First-principles data

Crystal  Symmetry  Case  Functional  Result
NbSbF10  P-1  (010) surface, ending in F over F and F  r2SCAN+rVV10  outward displacement of the outermost F atoms relative to the slab centre 0.04 angstrom
(001) orthorhombic Ba₃SiI₂ surface  Fddd  a half layer of Ba termination above I  r2SCAN+rVV10  outward displacement of the outermost Ba atoms relative to the slab centre -0.30 angstrom